Simulation summary

At the MACE-MPA-0 (machine-learned potential) level, InScGe2O7 (C2/m) (C2 order with 67% unlike pairs) shows a bulk modulus of 129 GPa. According to r2SCAN, Mg2Ni2Ge (C2/c, no. 15) has a bulk modulus of 89 GPa. According to r2SCAN, Rh2Zn3 (P4/m) has a bulk modulus of 168 GPa. According to r²SCAN+rVV10, TiV6Mo5 (Cmmm, no. 65) has a bulk modulus of 215 GPa. According to SevenNet-l3i5 (machine-learned potential), Mg4Cd3Se5Te2 (R3m, no. 160) has a bulk modulus of 57 GPa. At the PBEsol level, Ag3TlGa2Te6 (I-4) shows a bulk modulus of 46 GPa. At the r2SCAN level, KTO (Pm-3m, no. 221) (P4mm symmetry prior to optimization) shows a bulk modulus of 210 GPa. As measured, it has a bulk modulus of 230 GPa. At the r2SCAN level, Co4Rh4IrBe3 (P4/mmm) shows a bulk modulus of 227 GPa. At the PET-OMat-S (machine-learned potential) level, CaPdAuGa2 (I-4m2, no. 119) shows a bulk modulus of 65 GPa. According to PBEsol, In2AlSbAs2 (P3m1) has a bulk modulus of 54 GPa. According to r2SCAN, Ru2As3P (Pm, no. 6) has a bulk modulus of 171 GPa. At the r²SCAN+rVV10 level, AuVO4 (Cc, no. 9) shows a bulk modulus of 32 GPa.